Simulation summary

compound & symmetry & method & result \\
\hline
Mg3Pt2Sn4 & C2/m & DFT-PBEsol & unit-cell volume 372.0 Å³; number of atoms in the cell 18 \\
BaLi2Br4 & No. 121 & r2SCAN+rVV10 & cell volume V 395.8 Å³; number of formula units Z 2; volume per atom 28.27 Å³ \\
sodium bismuth disulfide & No. 70 & PET-MAD-S 1.6+D3(BJ) (machine-learned potential) & unit cell volume (Z = 8) 731.3 Å³; volume per atom 22.85 Å³ \\
CoLaCaO4 & No. 107 & r2SCAN+U & unit cell volume (14 atoms) 169.5 Å³ \\
Ga3CuP2Se2 & No. 115 & DFT-r2SCAN & volume of the conventional unit cell 168.1 Å³; number of atoms in the cell 8; volume per atom 21.01 Å³ \\
BeZnAsH & No. 156 & DFT-HSE06 & volume of the conventional unit cell 51.59 Å³; number of formula units Z 1; volume per atom 12.90 Å³ \\
HfSnMoTe6 & P-1 & r2SCAN+rVV10 & conventional cell volume 1068 Å³; number of formula units Z 4; volume per atom 29.68 Å³ \\
ilmenite-type magnesium metastannate & - & DFT (LDA) & unit cell volume (hexagonal axes, 30 atoms) 335.2 Å³ \\
CdCaC2O6 & No. 14 & DFT-PBE & unit cell volume 253.6 Å³; number of atoms in the cell 20; volume per atom 12.68 Å³ \\
Ba24W6TcSbO48 & Fm-3m & DFT-r2SCAN & unit cell volume (320 atoms) 5558 Å³ \\
Ag2V & No. 12 & PET-OMat-S (machine-learned potential) & volume of the unit cell 203.1 Å³; number of formula units Z 4; volume per atom 16.93 Å³ \\
AlPtY & No. 189 & DFT-r2SCAN & unit cell volume (9 atoms) 176.9 Å³ \\